{"formula": "BaAu2", "sg": "P6/mmm", "xc": "r2SCAN meta-GGA", "interband ε2 (0.5 eV)": 25, "interband ε2 (0.75 eV)": 16, "interband ε2 (1 eV)": 6.4, "interband ε2 (1.25 eV)": 7.0, "interband ε2 (1.5 eV)": 9.0, "interband ε2 (2 eV)": 16}
{"formula": "ZrRu4Zn2Ge", "sg": "P4/mmm", "xc": "r2SCAN meta-GGA", "interband ε2 (0.5 eV)": 95, "interband ε2 (0.75 eV)": 44, "interband ε2 (1 eV)": 31, "interband ε2 (1.25 eV)": 22, "interband ε2 (1.5 eV)": 16, "interband ε2 (2 eV)": 12}
{"formula": "tetragonal MoPd4Pt5", "sg": "P4/mmm", "xc": "r2SCAN meta-GGA", "interband ε2 (3 eV)": 13, "interband ε2 (5 eV)": 5.3}
{"formula": "tetragonal Mn3Co4Al", "sg": "I4/mmm", "xc": "r2SCAN meta-GGA", "interband ε2 (0.5 eV)": 105, "interband ε2 (0.75 eV)": 56, "interband ε2 (1 eV)": 29, "interband ε2 (1.25 eV)": 18, "interband ε2 (1.5 eV)": 12}